DFT results

DFT-r2SCAN predicts that HfZr9Al2 (P4/mmm, No. 123) has a states at the Fermi level per eV per atom of its element (Hf 5d) of 0.95, a states at the Fermi level per eV per atom of its element (Zr 4d) of 0.94 and a states at the Fermi level per eV per atom of its element (Al 3p) of 0.33. DFT-r2SCAN predicts that Al2TiO5 (Cmc21, No. 36) (temp. 300 K) has a lattice thermal conductivity within one 100 nm grain (a) of 3.8 W/(m K), a lattice thermal conductivity within one 100 nm grain (b) of 3.7 W/(m K) and a lattice thermal conductivity within one 100 nm grain (c) of 4.2 W/(m K). DFT-r2SCAN predicts that Ir4ZnB3 (Pmmm, No. 47) has a bulk modulus of 273 GPa. DFT-PBEsol gives YMn2Sn2 (I4/mmm, No. 139) (remark: not the ground state) an energy of formation of -0.2 eV per atom. DFT-r2SCAN predicts that SnGeF6 (Fm-3m, No. 225) has a shear modulus of 15.5 GPa, a Young's modulus of 42.7 GPa, a Poisson ratio of 0.38, a density of 3.45 g/cm³, a hydrostatic bulk modulus of 58.4 GPa and a universal anisotropy index of 13. r2SCAN + spin-orbit coupling gives Hf2Cr3Ir (P63/mmc, No. 194) an orbital moments (spins along [210], Hf) of 0.001 μB, an orbital moments (spins along [210], Cr) of -0.037 μB, an orbital moments (spins along c, Cr) of -0.036 μB and an orbital moments (spins along c, Ir) of 0.010 μB. r2SCAN shifted to the HSE06 gap predicts that scheelite-type TmVO4 (remark: 4f levels left out) has an onset of direct absorption at 1 per μm of 4.40 eV, a theoretical onset above band gap of 0.18 eV, an onset of direct absorption at 10 per μm of 4.72 eV, a direct absorption at 589 nm of 0.00 per μm and an efficiency of an ideal solar cell 0.5 μm thick by direct absorption of 0.0 %. r2SCAN with HSE06 band edges gives the point defect O_i in alpha-ZnP2O6 (remark: further charges may be stable) a unpaired electrons (charge +2) of 0.00, a unpaired electrons (charge +1) of 1, a unpaired electrons (charge 0) of 0.00 and a unpaired electrons (charge -2) of 0.00. HSE06+D3 predicts that Ni2SiO4 (Fd-3m, No. 227) (remark: D3 may have made this false) has a theoretical band gap of 5.0 eV. DFT-r2SCAN gives K2ThTeO6 (Fm-3m) an electron density of states mass of 1.3 m_e, an effective density of conduction states at 300 K of 3.9e+19 per cm³, a distance to the next conduction band of 1.75 eV, a hole mass of 2.3 m_e, a hole density of states mass of 9.6 m_e and an effective density of valence states at 300 K of 7.4e+20 per cm³. DFT-r2SCAN gives BeS (P63mc, No. 186) (remark: signs depend on the cell's orientation) an electrons' part of the Pockels coefficient (r33) of -0.53 pm/V, an electrons' part of the Pockels coefficient (r13) of 0.24 pm/V and an electrons' part of the Pockels coefficient (r51) of 0.24 pm/V. DFT-r2SCAN gives Na6ZnO4 (P63mc, No. 186) a volume of 13 Å³ per atom. SevenNet-l3i5+D3(BJ) (machine-learned potential) gives Ca2OsO6 (P-3) a lowest optical phonon at the zone centre (negative if imaginary) of 94.84 cm⁻¹. r2SCAN+rVV10 gives C10H8Cl2HgN2S2 (C2/c, No. 15) a nearest neighbours (H–C) of 1.08 Å, a nearest neighbours (N–C) of 1.34 Å, a nearest neighbours (C–C) of 1.38 Å, a nearest neighbours (C–S) of 1.77 Å and a nearest neighbours (Hg–Cl) of 2.39 Å. DFT-r2SCAN predicts that PbZr3O8(114) surface (I-42m, No. 121) (terminated by O (out of 3 O) over O, a half layer of O and 2 Zr, from the bulk band edges) has a surface electron affinity of 5.2 eV. r2SCAN+U predicts that NiVO4 (Cm, No. 8) has an elastic constant (C11) of 229 GPa, an elastic constant (C12) of 88.3 GPa, an elastic constant (C13) of 84.8 GPa, an elastic constant (C22) of 229 GPa, an elastic constant (C23) of 84.3 GPa and an elastic constant (C33) of 257 GPa. When BaAl2Si2O8 (phase not stated) is measured, the formation enthalpy is -4222.1 kJ/mol (298 K). DFT-r2SCAN predicts that hexacelsian (BaAl2Si2O8) (P-3, No. 147) has an energy of formation of -3.3 eV per atom. DFT-r2SCAN gives NiPtCu (Imm2, No. 44) a theoretical band gap of 0.0 eV. r2SCAN with HSE06 band edges gives the point defect C_N in c-Zr3N4 (I-43d, No. 220) a transition level above valence band (+1/-1) of 0.75 eV and a transition level below conduction band (+1/-1) of 0.81 eV. r2SCAN+rVV10 predicts that melt-quenched amorphous Sb–Te–Se (16 at.% Sb, 69 at.% Te and 15 at.% Se) (remark: a learned potential made the glass) has a density of 5.667 g/cm³, a Young's modulus of 19.236 GPa, a mean coordination of 2.437, a mean bond length of 2.818 Å and a formation energy of 0.040 eV/atom. TM gives BaAg2Sb2 (I4/mmm) (remark: doubtful: it includes the strain energy of another functional's geometry) an energy of formation of -0.5 eV per atom. r2SCAN+rVV10 with HSE06 band edges gives F on O's site in C2H6O2 (P212121) (site 4a at 0.23 0.51 0.65, in equilibrium with the phases into which the crystal would decompose) a formation energy with Fermi level at valence band top (charge +1) of -1.88 eV, a formation energy with Fermi level at valence band top (charge 0) of 1.62 eV and a formation energy with Fermi level at valence band top (charge -1) of 4.40 eV. r2SCAN+rVV10 predicts that C24H40O6 (P-1, No. 2) has a mean Bader charge (C) of 0.22 e, a mean Bader charge (H) of 0.05 e and a mean Bader charge (O) of -1.19 e. DFT-r2SCAN gives RbCu(SeO4)2 (C2/m, No. 12) a net moment of 0.0 μB per atom.